Calculated properties

Q: What does MACE-MPA-0+D3(BJ) (machine-learned potential) give for Mg2Cd2S3Te [#160]?
A: The volume of the unit cell (hexagonal axes) is 634.7 Å³ and the number of formula units Z is 3.

Task: estimate the PET-OMat-S (machine-learned potential) result for Ga7N3Sb2As2 [#1].
Answer: conventional cell volume 265.2 Å³, number of atoms in the cell 14 and volume per atom 18.94 Å³

Task: estimate the PBEsol result for wurtzite aluminum antimonide.
Answer: volume of the conventional unit cell 116.5 Å³ and number of formula units Z 2

Q: What does PBEsol give for intermetallic Y2Ag [#140]?
A: The unit cell volume (12 atoms) is 317.0 Å³.

Q: What does PBEsol give for Na2MgSn [P63/mmc]?
A: The cell volume V (8 atoms) is 217.3 Å³.

Task: estimate the PBEsol result for Sc2Si2Se7 [C2/m].
Answer: cell volume (22 atoms) 557.4 Å³

Task: estimate the r2SCAN+rVV10 result for rubidium bismuth telluride (RbBiTe2) [#166].
Answer: unit cell volume (hexagonal axes) 459.0 Å³, number of atoms in the cell 12 and volume per atom 38.25 Å³

Q: What does LDA give for MgIrZn2 [I-4m2]?
A: The volume of the conventional unit cell is 110.1 Å³ and the number of formula units Z is 2.

Q: What does PET-MAD-S 1.6 (machine-learned potential) give for magnesium cadmium fluoride (Mg3CdF8) [#71]?
A: The unit cell volume is 286.1 Å³, the number of formula units Z is 2 and the volume per atom is 11.92 Å³.

Task: estimate the r2SCAN+rVV10 result for layered LiRhO2 [R-3m].
Answer: cell volume (hexagonal axes) 111.4 Å³ and number of formula units Z 3

Task: estimate the MS2 result for half-Heusler ErPdSb.
Answer: unit cell volume (Z = 4) 270.6 Å³

Task: estimate the rev-vdW-DF2 result for CuCl4 [C2/m].
Answer: unit-cell volume (20 atoms) 514.5 Å³ and volume per atom 25.72 Å³

Task: estimate the r2SCAN+U result for LiNiO2 (lithium nickel oxide) [#59].
Answer: unit cell volume (8 atoms) 66.80 Å³

Task: estimate the PBEsol result for intermetallic RhNiCuGa [#216].
Answer: volume of the unit cell 194.5 Å³ and number of formula units Z 4

Task: estimate the PBEsol result for tin germanide (Sn3Ge) [#115].
Answer: cell volume V 127.5 Å³ and number of formula units Z 1

Task: estimate the MACE-MPA-0+D3(BJ) (machine-learned potential) result for Se2S [#5].
Answer: cell volume (6 atoms) 166.8 Å³

Task: estimate the r2SCAN result for CeP2 (cerium diphosphide) [#14].
Answer: unit cell volume 261.5 Å³ and number of formula units Z 4

Task: estimate the HSE06 result for thallium yttrium sulfide (TlYS2) [#160].
Answer: unit-cell volume (hexagonal axes) 316.5 Å³, number of atoms in the cell 12 and volume per atom 26.38 Å³

Task: estimate the PBE result for intermetallic LiMg3 [#225].
Answer: conventional cell volume 345.3 Å³ and number of formula units Z 4

Task: estimate the r2SCAN+U+rVV10 result for K2FeSnCl6 [P-1].
Answer: cell volume V (Z = 1) 269.8 Å³

Task: estimate the r2SCAN result for Cu2BiScSe4 [I-42m].
Answer: unit cell volume 415.6 Å³ and number of formula units Z 2

Q: What does r2SCAN give for lithium hafnium nitride (Li5Hf13N16) [#10]?
A: The volume of the conventional unit cell (Z = 1) is 374.3 Å³.

Task: estimate the PBEsol result for intermetallic NbRuBi [#216].
Answer: cell volume (12 atoms) 242.2 Å³ and volume per atom 20.19 Å³

Task: estimate the r2SCAN+U result for Ca2MgMn2O8·2H2O [#2].
Answer: volume of the conventional unit cell (19 atoms) 196.1 Å³